Computed values

At the DFT-HSE06 level, a Cu vacancy in orthorhombic ZnCu2SiS4 shows a (0/-1) charge transition level above the VBM of 0.16 eV and a (0/-1) charge transition level below the CBM of 2.51 eV. At the DFT-r2SCAN level, Au6MgCa2 (P-3m1) shows a ratio of absorption cross-section to particle volume for a small sphere suspended in water at wavelengths of 400 to 700 nm of 31 μm²/μm³ and a ratio of absorption cross-section to particle volume for a small sphere suspended in water at wavelengths of 700 to 1350 nm of 3.9 μm²/μm³. At the DFT-HSE06 level, interstitial Zr in ordered Hf0.25Zr0.75O2 (I-42m) (remark: further charges may be stable) shows a (+4/+2) charge transition level above the VBM of 3.65 eV, a (+4/+2) charge transition level below the CBM of 2.18 eV, a (+2/+1) charge transition level above the VBM of 4.22 eV, a (+2/+1) charge transition level below the CBM of 1.62 eV, a (+1/0) charge transition level above the VBM of 4.37 eV and a (+1/0) charge transition level below the CBM of 1.47 eV. According to TM, HgAsOSe (C2) has an enthalpy of formation of -0.49 eV atom⁻¹.